First-principles data

We ran r2SCAN+U+rVV10 shifted to the HSE06 gap on NaNpVCl6 (P-31c, #163) and found that its photon energy at which the direct absorption coefficient reaches 1 μm⁻¹ is 4.45 eV, its theoretical absorption threshold measured from the band-gap energy is 0.67 eV, its photon energy at which the direct absorption coefficient reaches 10 μm⁻¹ is 4.97 eV, its direct contribution to the absorption coefficient at 589 nm is 0.00 per μm and its maximum theoretical PV efficiency for a 0.5-micrometer-thick absorber (direct absorption only) is 0.0 %.
When Hf5Mn4Zn (P4/mmm, #123) is calculated with r2SCAN meta-GGA, the Hf 5d PDOS at E_F (states/eV/Hf atom) is 0.68, the Mn 3d PDOS at E_F (states/eV/Mn atom) is 0.87 and the Zn 3d PDOS at E_F (states/eV/Zn atom) is 0.019.
We ran r2SCAN+rVV10 on CaIn2Te4 (I422, #97) and found that its cell volume per atom is 34 Å3/atom.
We ran HSE06 hybrid DFT on LiAgZnGeTe4 (I-4, #82) and found that its E_form is -0.4 eV atom⁻¹.